Simulation summary

Zr3Co6P5 [Pmmn] | DFT (r2SCAN) | convex hull distance ΔE_hull 41 meV/atom | E_coh 5.40 eV/atom | density of states at the Fermi level 0.47 per eV per atom | unrenormalized Sommerfeld coefficient γ0 15.5 mJ/(mol K²) | ρ 7.19 g/cc
La3Au2Sb3 [P6_3/mmc, hexagonal] | r2SCAN+rVV10 | convex hull distance ΔE_hull 0.0 meV/atom | E_coh 4.80 eV/atom | density of states at the Fermi level 0.07 per eV per atom | unrenormalized Sommerfeld coefficient γ0 1.36 mJ/(mol K²) | ρ 8.52 g/cc | energy of formation including the spin-orbit interaction -1.226 eV/atom
Hf2CrPt9 [P4/mmm] | DFT (r2SCAN) | convex hull distance ΔE_hull 4 meV/atom | E_coh 6.49 eV/atom | density of states at the Fermi level 0.67 per eV per atom | unrenormalized Sommerfeld coefficient γ0 19.0 mJ/(mol K²) | ρ 19.07 g/cc | energy of formation including the spin-orbit interaction -0.851 eV/atom
SrMg3Rh2 [P6/mmm, hexagonal] | DFT (r2SCAN) | convex hull distance ΔE_hull 31 meV/atom | E_coh 3.32 eV/atom | density of states at the Fermi level 0.40 per eV per atom | unrenormalized Sommerfeld coefficient γ0 5.64 mJ/(mol K²) | ρ 4.87 g/cc
TaVCo [Amm2, orthorhombic] | DFT (r2SCAN) | convex hull distance ΔE_hull 29 meV/atom | E_coh 5.95 eV/atom | density of states at the Fermi level 0.87 per eV per atom | unrenormalized Sommerfeld coefficient γ0 6.15 mJ/(mol K²) | ρ 11.68 g/cc | energy of formation including the spin-orbit interaction -0.166 eV/atom
Y3Rh2Au3 [P-62m, hexagonal] | DFT (r2SCAN) | convex hull distance ΔE_hull 0.0 meV/atom | E_coh 5.07 eV/atom | density of states at the Fermi level 0.45 per eV per atom | unrenormalized Sommerfeld coefficient γ0 8.48 mJ/(mol K²) | ρ 10.68 g/cc | energy of formation including the spin-orbit interaction -0.889 eV/atom
La8Zn2Al [C2/m, monoclinic] | DFT (r2SCAN) | convex hull distance ΔE_hull 44 meV/atom | E_coh 3.63 eV/atom | density of states at the Fermi level 0.96 per eV per atom | unrenormalized Sommerfeld coefficient γ0 25.0 mJ/(mol K²) | ρ 6.06 g/cc
Rh2FeGa [Fm-3m, cubic] | DFT (r2SCAN) | convex hull distance ΔE_hull 0.0 meV/atom | E_coh 5.14 eV/atom | density of states at the Fermi level 0.98 per eV per atom | unrenormalized Sommerfeld coefficient γ0 9.24 mJ/(mol K²) | ρ 10.25 g/cc
Tl2PuTeSe4 [P2/m, monoclinic] | r2SCAN+rVV10 | convex hull distance ΔE_hull 98 meV/atom | E_coh 3.43 eV/atom | density of states at the Fermi level 0.35 per eV per atom | unrenormalized Sommerfeld coefficient γ0 6.64 mJ/(mol K²) | ρ 7.34 g/cc | energy of formation including the spin-orbit interaction -0.692 eV/atom
TmRuSi [Pnma, orthorhombic] | DFT (r2SCAN) | convex hull distance ΔE_hull 0.0 meV/atom | density of states at the Fermi level 0.72 per eV per atom | unrenormalized Sommerfeld coefficient γ0 5.07 mJ/(mol K²) | ρ 9.57 g/cc
ZrNiPtAl [F-43m, cubic] | DFT (r2SCAN) | convex hull distance ΔE_hull 102 meV/atom | E_coh 5.74 eV/atom | density of states at the Fermi level 0.66 per eV per atom | unrenormalized Sommerfeld coefficient γ0 6.20 mJ/(mol K²) | ρ 9.94 g/cc | energy of formation including the spin-orbit interaction -0.833 eV/atom
Sr3AgN [Pm-3m, cubic] | r2SCAN+rVV10 | convex hull distance ΔE_hull 80 meV/atom | E_coh 3.22 eV/atom | density of states at the Fermi level 0.53 per eV per atom | unrenormalized Sommerfeld coefficient γ0 6.25 mJ/(mol K²) | ρ 4.56 g/cc
CaNi4B4 [P4_2/n, tetragonal] | DFT (r2SCAN) | convex hull distance ΔE_hull 51 meV/atom | E_coh 5.40 eV/atom | density of states at the Fermi level 0.44 per eV per atom | unrenormalized Sommerfeld coefficient γ0 9.36 mJ/(mol K²) | ρ 5.65 g/cc
EuScSb [I4/mmm, tetragonal] | r2SCAN+rVV10 | convex hull distance ΔE_hull 0.0 meV/atom | E_coh 4.18 eV/atom | density of states at the Fermi level 0.62 per eV per atom | unrenormalized Sommerfeld coefficient γ0 4.35 mJ/(mol K²) | ρ 6.28 g/cc | energy of formation including the spin-orbit interaction -1.046 eV/atom
Mn3Rh12Ir [P4/mmm] | DFT (r2SCAN) | convex hull distance ΔE_hull 14 meV/atom | E_coh 5.30 eV/atom | density of states at the Fermi level 1.01 per eV per atom | unrenormalized Sommerfeld coefficient γ0 38.2 mJ/(mol K²) | ρ 12.01 g/cc | energy of formation including the spin-orbit interaction -0.172 eV/atom
Pd6In2As [P-62m, hexagonal] | DFT (r2SCAN) | convex hull distance ΔE_hull 45 meV/atom | E_coh 4.08 eV/atom | density of states at the Fermi level 0.34 per eV per atom | unrenormalized Sommerfeld coefficient γ0 7.20 mJ/(mol K²) | ρ 10.56 g/cc
Tl2CoCr2Se6 [C2/m, monoclinic] | DFT (r2SCAN) | convex hull distance ΔE_hull 41 meV/atom | E_coh 3.40 eV/atom | density of states at the Fermi level 0.32 per eV per atom | unrenormalized Sommerfeld coefficient γ0 8.2 mJ/(mol K²) | ρ 6.67 g/cc | energy of formation including the spin-orbit interaction -0.554 eV/atom
CsCuZrTeS2 [Cmcm, orthorhombic] | r2SCAN+rVV10 | convex hull distance ΔE_hull 44 meV/atom | E_coh 4.55 eV/atom | density of states at the Fermi level 0.04 per eV per atom | unrenormalized Sommerfeld coefficient γ0 0.60 mJ/(mol K²) | ρ 4.79 g/cc | energy of formation including the spin-orbit interaction -1.294 eV/atom
Hf4FeNi [I422, tetragonal] | DFT (r2SCAN) | convex hull distance ΔE_hull 70 meV/atom | E_coh 5.96 eV/atom | density of states at the Fermi level 0.96 per eV per atom | unrenormalized Sommerfeld coefficient γ0 13.56 mJ/(mol K²) | ρ 12.71 g/cc | energy of formation including the spin-orbit interaction -0.169 eV/atom
La6CoRu2 [P21/c] | DFT (r2SCAN) | convex hull distance ΔE_hull 78 meV/atom | E_coh 4.71 eV/atom | density of states at the Fermi level 0.79 per eV per atom | unrenormalized Sommerfeld coefficient γ0 16.74 mJ/(mol K²) | ρ 6.87 g/cc
Na3AgGe [Cmcm, orthorhombic] | DFT (r2SCAN) | convex hull distance ΔE_hull 0.0 meV/atom | E_coh 2.12 eV/atom | density of states at the Fermi level 0.12 per eV per atom | unrenormalized Sommerfeld coefficient γ0 1.40 mJ/(mol K²) | ρ 3.56 g/cc
Ni8Rh6Zn [P-1, triclinic] | DFT (r2SCAN) | convex hull distance ΔE_hull 35 meV/atom | E_coh 4.78 eV/atom | density of states at the Fermi level 0.97 per eV per atom | unrenormalized Sommerfeld coefficient γ0 34.4 mJ/(mol K²) | ρ 10.45 g/cc
Ta6Mo5Sb [Immm, orthorhombic] | DFT (r2SCAN) | convex hull distance ΔE_hull 44 meV/atom | E_coh 6.69 eV/atom | density of states at the Fermi level 0.46 per eV per atom | unrenormalized Sommerfeld coefficient γ0 13.0 mJ/(mol K²) | ρ 13.64 g/cc | energy of formation including the spin-orbit interaction -0.164 eV/atom
LaCu2In2 [I4/mmm, tetragonal] | DFT (r2SCAN) | convex hull distance ΔE_hull 30 meV/atom | E_coh 3.68 eV/atom | density of states at the Fermi level 0.53 per eV per atom | unrenormalized Sommerfeld coefficient γ0 6.25 mJ/(mol K²) | ρ 7.71 g/cc
ordered Y2Sn0.5Ge0.5Te [I-4m2, tetragonal] | r2SCAN+rVV10 | convex hull distance ΔE_hull 35 meV/atom | E_coh 5.07 eV/atom | density of states at the Fermi level 0.13 per eV per atom | unrenormalized Sommerfeld coefficient γ0 1.20 mJ/(mol K²) | ρ 5.84 g/cc | energy of formation including the spin-orbit interaction -1.330 eV/atom
SrAlAs [Pnma, orthorhombic] | r2SCAN+rVV10 | convex hull distance ΔE_hull 62 meV/atom | E_coh 3.85 eV/atom | density of states at the Fermi level 0.07 per eV per atom | unrenormalized Sommerfeld coefficient γ0 0.51 mJ/(mol K²) | ρ 4.04 g/cc
TiCu4Zn5 [P4/mmm, tetragonal] | DFT (r2SCAN) | convex hull distance ΔE_hull 14 meV/atom | E_coh 2.90 eV/atom | density of states at the Fermi level 0.31 per eV per atom | unrenormalized Sommerfeld coefficient γ0 7.3 mJ/(mol K²) | ρ 8.02 g/cc
La(SeO3)2 [C2/c, monoclinic] | DFT (r2SCAN) | convex hull distance ΔE_hull 101 meV/atom | E_coh 4.52 eV/atom | density of states at the Fermi level 0.16 per eV per atom | unrenormalized Sommerfeld coefficient γ0 3.33 mJ/(mol K²) | ρ 4.70 g/cc
Co4IrS8 [C2/m, monoclinic] | DFT (r2SCAN) | convex hull distance ΔE_hull 81 meV/atom | E_coh 4.26 eV/atom | density of states at the Fermi level 0.11 per eV per atom | unrenormalized Sommerfeld coefficient γ0 3.4 mJ/(mol K²) | ρ 5.66 g/cc | energy of formation including the spin-orbit interaction -0.437 eV/atom
Cu3Ag [C2/c] | DFT (r2SCAN) | convex hull distance ΔE_hull 101 meV/atom | E_coh 3.54 eV/atom | density of states at the Fermi level 0.28 per eV per atom | unrenormalized Sommerfeld coefficient γ0 2.68 mJ/(mol K²) | ρ 9.55 g/cc
Sm2Rh3Ge [R-3m, rhombohedral] | DFT (r2SCAN) | convex hull distance ΔE_hull 0.0 meV/atom | density of states at the Fermi level 0.52 per eV per atom | unrenormalized Sommerfeld coefficient γ0 7.32 mJ/(mol K²) | ρ 10.44 g/cc
ScHf3Ir12 [P4/mmm, tetragonal] | DFT (r2SCAN) | convex hull distance ΔE_hull 6 meV/atom | E_coh 7.58 eV/atom | density of states at the Fermi level 0.84 per eV per atom | unrenormalized Sommerfeld coefficient γ0 31.8 mJ/(mol K²) | ρ 19.65 g/cc | energy of formation including the spin-orbit interaction -0.792 eV/atom